Simulation summary

Q: What does vdW-DF3-opt2 give for AuZrCl6 in P-1 ((010) biaxial strain, ε = -2%)?
A: The N(E) within ~0.2 eV of EF is 0.575 states/eV per atom, the energy relative to the unstrained structure is 4.596 meV/atom and the mean in-plane stress σ∥ (positive = tensile) is -1.504 GPa.